DFT results

DFT (r2SCAN) predicts that LaCu2Sn2 in P4/nmm has a width of hyperbolic range of 0.00 eV and a mean interband ε2 from 800 to 2500 nm of 24.
r2SCAN+rVV10 gives Y2Br5 in P21/m an energy above hull of 0.0 meV/atom, a cohesive energy of 4.35 eV/atom and a density of 4.70 g/cm³.
DFT (r2SCAN) gives TiRh2Al8 in Immm a colour CIELAB (L*) of 75, a colour CIELAB (a*) of 4, a colour CIELAB (b*) of 0.00 and a colour CIELAB (C*) of 4.
r2SCAN+rVV10 gives RuBi4I2 in I4/m a vibrational free energy (50 K) of 14 meV/atom, a vibrational free energy (100 K) of 4 meV/atom, a vibrational free energy (200 K) of -31 meV/atom, a vibrational free energy (298 K) of -78 meV/atom, a vibrational free energy (600 K) of -267 meV/atom and a vibrational free energy (1000 K) of -577 meV/atom.
DFT (r2SCAN) predicts that Rh4PdPt2 in R-3m has a states at the Fermi level per eV per atom of its element (Rh 4d) of 1.59, a states at the Fermi level per eV per atom of its element (Pd 4d) of 1.01 and a states at the Fermi level per eV per atom of its element (Pt 5d) of 1.21.
DFT (r2SCAN) gives Co3NiB4 in Pm a colour CIELAB (L*) of 80, a colour CIELAB (a*) of 0.00, a colour CIELAB (b*) of 8 and a colour CIELAB (C*) of 8.
hybrid DFT (HSE06) gives the (010) surface of ScVO4 in Cmcm (ending in half a plane of Sc over 2 O, from the bulk band edges) a surface ionization energy of 9.68 eV.
DFT (r2SCAN) gives sodium orthostannate in P-1 a mean Bader charge (Na) of 0.86 e, a mean Bader charge (Sn) of 2.24 e and a mean Bader charge (O) of -1.42 e.